DFT results

crystal, symmetry, method, remark, result
A15 V₃Au, -, PET-MAD-S 1.6 (machine-learned potential), -, cell volume 113.7 Å³; number of atoms in the cell 8
orthorhombic Sr₄CoO₅, "Pmmm, #47", DFT-r2SCAN, -, volume of the unit cell 314.8 Å³; number of formula units Z 2
orthorhombic Co₂VN₃, "Cmc2₁, #36", DFT-r2SCAN, -, unit cell volume (Z = 4) 258.0 Å³
cubic Co₃PbN, "Pm-3m, #221", DFT-PBEsol, -, cell volume V 57.47 Å³; number of atoms in the cell 5
cubic cobaltous oxide, "Fm-3m, #225", rigid-ion Morse (force field), not the ground state, conventional cell volume (8 atoms) 76.38 Å³
orthorhombic Mg₃Pd₂Au, "Cmmm, #65", DFT-r2SCAN, -, unit cell volume (Z = 2) 195.6 Å³
rhombohedral CoPdSi₄, "R-3m, #166", PET-OMat-S (machine-learned potential), -, "volume of the unit cell (hexagonal axes, 18 atoms) 259.4 Å³"
Ba4Ta2O9, P63/m, DFT-HSE06, -, conventional cell volume 531.0 Å³; number of formula units Z 2
orthorhombic BaCu₂O₃, "Cmmm, #65", MACE-MPA-0 (machine-learned potential), -, cell volume 186.4 Å³; number of formula units Z 2
cubic Cd₄LaY, "F-43m, #216", HSEsol, -, conventional cell volume (24 atoms) 583.5 Å³
rhombohedral CdHgTe₂, "R3m, #160", DFT-PBEsol, -, unit cell volume (hexagonal axes) 410.2 Å³; number of formula units Z 3; volume per atom 34.19 Å³
tetragonal Rb₂CaSiO₄, "I-4, #82", DFT-HSE06, -, cell volume V 288.5 Å³; number of atoms in the cell 16
monoclinic Co₃Au₃In₂, "Pm, #6", DFT-r2SCAN, -, unit cell volume (8 atoms) 129.7 Å³
cubic sodium tetrathioarsenate (Na₃AsS₄), "I-43m, #217", DFT-PBEsol, -, unit-cell volume (16 atoms) 341.0 Å³; volume per atom 21.31 Å³
monoclinic ZnB₁₂O₁₄(OH)₁₀, "P2₁/c, #14", rVV10, -, unit-cell volume 847.9 Å³; number of atoms in the cell 94; volume per atom 9.020 Å³
CsCl-type caesium bromide, "Pm-3m, #221", DFT-PBEsol, -, volume of the unit cell (Z = 1) 76.34 Å³